DFT results

r²SCAN predicts that a-Fe0.39Co0.31Al0.1B0.2 (remark: a learned potential made the glass) has a mass density ρ_m of 7.17 g/cm^3.
r²SCAN gives UMnGa5 [No. 123] a resistivity × MFP, worst axis of 23.0 ×10⁻¹⁶ Ω m².
r²SCAN gives Mg3Pd2Au3 [Pmmm] a g(E_F) of 0.32 per eV per atom.
r2SCAN+rVV10 gives C3H5ClCu2N4S [No. 15] an energy separation between the two highest valence bands of 0.00 eV.
r²SCAN predicts that EuPdZn [No. 62] has a site-projected magnetic moment of Eu of 6.79 μB and a site-projected magnetic moment of Pd of -0.03 μB.
r2SCAN+rVV10 predicts that RbSrBrCl2 [No. 127] has a Rb 4p electron count per atom (filled states) of 6.0, a normalized first moment of the occupied Rb 4p projected density of states about the VBM of -8.81 eV, a Br 4p electron count per atom (filled states) of 5.8, a normalized first moment of the occupied Br 4p projected density of states about the VBM of -0.71 eV, a Cl 3p electron count per atom (filled states) of 5.8 and a normalized first moment of the occupied Cl 3p projected density of states about the VBM of -0.85 eV.
r²SCAN predicts that HfRhPdAu [Pmmm] has a highest ν_NQR(Hf) of 34.9 MHz, a principal EFG component V_zz at the Rh site of -8.92 ×10²¹ V/m² and an asymmetry parameter η of the Rh EFG tensor of 0.05.
HSE06 + spin-orbit coupling gives holes in Ag2BeSiTe4 [I-4] a S (900 K, doping 1e+18 cm⁻³) of 605 μV K⁻¹, a S (900 K, doping 1e+19 cm⁻³) of 410 μV K⁻¹, a S (900 K, doping 1e+20 cm⁻³) of 233 μV K⁻¹ and a S (900 K, doping 1e+21 cm⁻³) of 100 μV K⁻¹.
r2SCAN+rVV10 predicts that CH8N4O4S [P-1] has an elastic shear modulus of 10.3 GPa, a Young's modulus E of 26.7 GPa, a ν of 0.30, a crystallographic density D_x of 1.88 g/cm^3, a bulk modulus of 16.4 GPa and an elastic anisotropy index Aᵁ of 4.8.
r²SCAN predicts that TiW7 [No. 229] has a temperature coefficient of resistivity at 300 K of 0.37 % per K, a volume resistivity at 77 K of 0.72 μΩ cm, an electrical resistivity ρ at 300 K of a 8 nm wire oriented along the most favourable of the three axes of 23 μΩ cm, a current-weighted MFP at 300 K of 24 nm, a transport relaxation time τ_tr (Drude model, 300 K) of 26 fs and an electronic thermal conductivity LσT at 300 K (Wiedemann–Franz) of 130 W/(m K).
r²SCAN predicts that Ba2LuHfHO5 [No. 123] has a calculated electronic band gap of 4.0 eV.
r²SCAN predicts that Li2PaUN4 [No. 119] has a net spin moment of 0.1 μB/atom.
r2SCAN+rVV10 gives TaS2I2 [No. 2] an average Bader charge of Ta of 1.73 e, an average Bader charge of S of -0.41 e and an average Bader charge of I of -0.45 e.
PET-OMat-S (machine-learned potential) gives TaAg2 [No. 71] a V/N of 17 Å³ per atom.
r²SCAN gives Sr2Ir2Si2B [No. 12] a C44 of 50.4 GPa, a C55 of 34.0 GPa, a C66 of 35.2 GPa, a C15 of 1.5 GPa, a C25 of 10.0 GPa and a C35 of -24.3 GPa.
HSE06+D3 gives Bi2Sn3Te6 [R-3m] a calculated electronic band gap of 0.4 eV.
r²SCAN predicts that the 99Ru Mössbauer spectrum of La2RuIrB2N2 [P-4m2] has a Ru IS vs. Ru metal of -0.10 mm/s, a Ru Mössbauer quadrupole coupling constant e²qQ of 0.97 mm/s, a principal EFG component V_zz at the Ru site of 12.5 ×10²¹ V/m² and an asymmetry parameter η of the Ru EFG tensor of 0.00.
r2SCAN with HSE06 band edges predicts that Ni on Be's site in Be2TeSe [I-42d] has a (0/+) CTL above the VBM of 0.19 eV, a (0/+) CTL below the CBM of 2.76 eV, a (-/0) CTL above the VBM of 1.73 eV and a (-/0) CTL below the CBM of 1.23 eV.
r²SCAN predicts that La3IrAg [No. 62] has a Fermi-level DOS including spin-orbit effects of 0.83 per eV per atom.
r²SCAN gives CaCuP2 [No. 42] a partial DOS of Ca 3d states at E_F per eV and Ca atom of 0.20, a partial DOS of Cu 3d states at E_F per eV and Cu atom of 0.34 and a partial DOS of P 3p states at E_F per eV and P atom of 0.51.
r²SCAN gives ScMnZn4 [No. 216] an unscreened Drude plasma energy of 2.73 eV, a lowest plasmon excitation energy of 13.40 eV, a plasmonic figure of merit −ε′/ε″ at 633 nm of 0.45, a solar absorptance of an opaque sample of 38 %, a visible light transmittance of a 10 nm film of 27 % and a mean imaginary part of the interband dielectric function from 800 to 2500 nm of 49.
r2SCAN+rVV10 with HSE06 band edges gives H in an interstitial position in wurtzite MgTe (in the growth regime where the defect forms most readily) a formation energy E_f of the defect with charge +1 for a Fermi level at the top of the valence band of 0.54 eV and a formation energy E_f of the defect with charge -1 for a Fermi level at the top of the valence band of 3.56 eV.
r²SCAN predicts that ScLu5N6 [No. 12] has a formation energy per atom of -2.1 eV/atom.
HSE06 predicts that ZnIn2Te2Se2 [C2] has a calculated min. direct gap of 1.49 eV, a calculated band-gap energy (incl. SOC) of 1.34 eV and a calculated smallest same-k valence-to-conduction gap with SOC of 1.34 eV.
r2SCAN+rVV10 gives Cs2SrCd2Te4 [No. 12] an upper limit of the phonon spectrum of 175 cm^-1, a maximum longitudinal phonon frequency at the Gamma point of 175 cm^-1, an average phonon frequency ⟨ω⟩ of 83 cm^-1, a Debye temperature from the mean phonon frequency of 160 K, a largest phonon band gap of 0 cm^-1 and a ZPE of 15.5 meV atom⁻¹.
r²SCAN predicts that HfTaNb3 [No. 63] has an ε_2 at 0.5 eV excluding the intraband (Drude) term of 125, an ε_2 at 0.75 eV excluding the intraband (Drude) term of 49, an ε_2 at 1 eV excluding the intraband (Drude) term of 26, an ε_2 at 1.25 eV excluding the intraband (Drude) term of 19, an ε_2 at 1.5 eV excluding the intraband (Drude) term of 14 and an ε_2 at 2 eV excluding the intraband (Drude) term of 9.1.
r2SCAN+rVV10 gives TiSbTe4 [No. 12] an elastic shear modulus of 14.1 GPa, a Young's modulus E of 37.0 GPa, a ν of 0.31, a crystallographic density D_x of 6.25 g/cm^3, a bulk modulus of 28.0 GPa and an elastic anisotropy index Aᵁ of 2.9.
r2SCAN+rVV10 gives Sr2NI [No. 166] (for T = 300 K) a median mean free path (MFP) of heat-conducting phonons of 15 nm, a κ-weighted median phonon speed of 2.1 km s⁻¹ and a τ_median of heat-conducting phonons of 7.2 ps.
PBEsol predicts that Ba2HfZrO6 [Fm-3m] (-1% biaxial strain in the (001) plane) has a minimum optical phonon frequency ω_min at the Γ point (imaginary modes negative) of -84.38 cm^-1.
HSE06 gives TaMnSe5 [No. 11] (uniaxial [010] strain of +1.5%, laterally clamped) (remark: not the ground state) a density of states N(E) averaged over approximately E_F ± 0.4 eV of 0.173 states/eV per atom, a spin polarization ratio near the Fermi energy of 68.91 % and a largest on-site spin moment of 4.095 μB.
HSE06 predicts that RaSn3Br8 [No. 166] has a calculated min. direct gap of 2.97 eV, a calculated band-gap energy (incl. SOC) of 2.59 eV and a calculated smallest same-k valence-to-conduction gap with SOC of 2.90 eV.
HSE06 predicts that MgGa2GeN4 [No. 121] (in the unit cell of MgGa2SnN4) has a calculated electronic band gap of 2.7 eV.